Simulation summary

CoRe₂O₈·4H₂O (space group P1̄); r2SCAN+U+rVV10; elastic stiffness constant C24: 4.4 GPa; elastic stiffness constant C25: -1.2 GPa; elastic stiffness constant C26: -10.3 GPa; elastic stiffness constant C34: -6.4 GPa; elastic stiffness constant C35: 3.7 GPa; elastic stiffness constant C36: -9.1 GPa
V₂Fe₃Ni₄ (space group C2/m); r2SCAN; elastic stiffness constant C46: 6.0 GPa
MnZrSe₃ (space group P2₁/m); r2SCAN+rVV10; elastic stiffness constant C44: 30.0 GPa; elastic stiffness constant C55: 28.8 GPa; elastic stiffness constant C66: 13.6 GPa; elastic stiffness constant C15: 3.0 GPa; elastic stiffness constant C25: -0.3 GPa; elastic stiffness constant C35: 15.4 GPa
Sc6SiSe5 (space group C2/m); r2SCAN; elastic stiffness constant C44: 63.7 GPa; elastic stiffness constant C55: 64.2 GPa; elastic stiffness constant C66: 51.5 GPa; elastic stiffness constant C15: -17.1 GPa; elastic stiffness constant C25: 16.5 GPa; elastic stiffness constant C35: 0.3 GPa
titanium(II) selenide (space group Pnma); r2SCAN; elastic stiffness constant C44: 61.3 GPa; elastic stiffness constant C55: 81.9 GPa; elastic stiffness constant C66: 107 GPa
silver vanadium trioxide (space group R3̄); r2SCAN; elastic stiffness constant C11: 213 GPa; elastic stiffness constant C12: 109 GPa; elastic stiffness constant C13: 80.9 GPa; elastic stiffness constant C33: 148 GPa; elastic stiffness constant C44: 17.6 GPa; elastic stiffness constant C14: 8.6 GPa
La6Bi3As2Te (space group C2/m); r2SCAN+rVV10; elastic stiffness constant C44: 62.1 GPa; elastic stiffness constant C55: 28.6 GPa; elastic stiffness constant C66: 25.3 GPa; elastic stiffness constant C15: 17.3 GPa; elastic stiffness constant C25: -9.1 GPa; elastic stiffness constant C35: -7.3 GPa
VCuGaAl (space group Pmmm); r2SCAN; elastic stiffness constant C44: 111 GPa; elastic stiffness constant C55: 89.9 GPa; elastic stiffness constant C66: 103 GPa
TiTa₂S₄ (space group C2/m); r2SCAN; elastic stiffness constant C11: 179 GPa; elastic stiffness constant C12: 58.6 GPa; elastic stiffness constant C13: 61.4 GPa; elastic stiffness constant C22: 193 GPa; elastic stiffness constant C23: 89.2 GPa; elastic stiffness constant C33: 211 GPa
Sc4Ag3In (space group R-3m); r2SCAN; elastic stiffness constant C11: 141 GPa; elastic stiffness constant C12: 65.5 GPa; elastic stiffness constant C13: 49.0 GPa; elastic stiffness constant C33: 154 GPa; elastic stiffness constant C44: 30.1 GPa; elastic stiffness constant C14: -17.6 GPa
CuNi2GeO6 (space group R3); r2SCAN+U; elastic stiffness constant C15: 13.6 GPa
Ho₂Co₂Al (space group Immm); r2SCAN; elastic stiffness constant C11: 142 GPa; elastic stiffness constant C12: 73.2 GPa; elastic stiffness constant C13: 79.4 GPa; elastic stiffness constant C22: 166 GPa; elastic stiffness constant C23: 50.4 GPa; elastic stiffness constant C33: 105 GPa
WCo₅Ga₄ (space group P4/mmm); r2SCAN; elastic stiffness constant C11: 278 GPa; elastic stiffness constant C12: 105 GPa; elastic stiffness constant C13: 155 GPa; elastic stiffness constant C33: 245 GPa; elastic stiffness constant C44: 135 GPa; elastic stiffness constant C66: 119 GPa
Ca₈AsP₅ (space group I4̄); r2SCAN; elastic stiffness constant C16: -3.3 GPa
Ca₂TaWN₅ (space group Cmc2₁); r2SCAN; elastic stiffness constant C44: 63.2 GPa; elastic stiffness constant C55: 41.4 GPa; elastic stiffness constant C66: 80.8 GPa
Y4Pd2Cu (space group R-3m); r2SCAN; elastic stiffness constant C11: 103 GPa; elastic stiffness constant C12: 60.0 GPa; elastic stiffness constant C13: 59.0 GPa; elastic stiffness constant C33: 94.7 GPa; elastic stiffness constant C44: 35.0 GPa; elastic stiffness constant C14: 9.3 GPa
Ti₄VIr₃ (space group I4/mmm); r2SCAN; elastic stiffness constant C11: 335 GPa; elastic stiffness constant C12: 160 GPa; elastic stiffness constant C13: 156 GPa; elastic stiffness constant C33: 369 GPa; elastic stiffness constant C44: 82.1 GPa
Zr₂Fe₅B₄ (space group Fmmm); r2SCAN; elastic stiffness constant C44: 144 GPa; elastic stiffness constant C55: 88.9 GPa; elastic stiffness constant C66: 102 GPa
LaRh₂GeP (space group P4/nmm); r2SCAN; elastic stiffness constant C11: 218 GPa; elastic stiffness constant C12: 105 GPa; elastic stiffness constant C13: 134 GPa; elastic stiffness constant C33: 219 GPa; elastic stiffness constant C44: 80.8 GPa; elastic stiffness constant C66: 47.8 GPa
La2AgGa (space group P4/mmm); r2SCAN; elastic stiffness constant C11: 74.6 GPa; elastic stiffness constant C12: 39.0 GPa; elastic stiffness constant C13: 45.6 GPa; elastic stiffness constant C33: 81.7 GPa; elastic stiffness constant C44: 26.0 GPa; elastic stiffness constant C66: 33.1 GPa
Ni₂(SeO₃)(SeO₄) (space group Cm); r2SCAN+U+rVV10 (remark: elastically unstable); elastic stiffness constant C44: -6.7 GPa; elastic stiffness constant C55: 18.4 GPa; elastic stiffness constant C66: 18.2 GPa; elastic stiffness constant C15: 1.1 GPa; elastic stiffness constant C25: -13.9 GPa; elastic stiffness constant C35: -1.8 GPa
Ta2NbWCo2 (space group Fmm2); r2SCAN; elastic stiffness constant C11: 423 GPa; elastic stiffness constant C12: 152 GPa; elastic stiffness constant C13: 168 GPa; elastic stiffness constant C22: 356 GPa; elastic stiffness constant C23: 229 GPa; elastic stiffness constant C33: 370 GPa
Ag₂MgPdF₆ (space group C2/m); r2SCAN (remark: elastically unstable); elastic stiffness constant C46: -2.9 GPa
BiMgO₂F (space group P2₁/m); r2SCAN; elastic stiffness constant C44: 93.3 GPa; elastic stiffness constant C55: 21.3 GPa; elastic stiffness constant C66: 26.1 GPa; elastic stiffness constant C15: 11.3 GPa; elastic stiffness constant C25: 7.1 GPa; elastic stiffness constant C35: 12.3 GPa